Computed values

Calculations on monoclinic Li1 O6 Ru1 Y2 (C2/m) (under 5 GPa pressure) with WC yield a net magnetic moment μ of 0.30 Bohr magnetons per atom.

With MS2, we obtain for orthorhombic S3 Th2 (Pnma) a net magnetic moment μ of 0.00 Bohr magnetons per atom.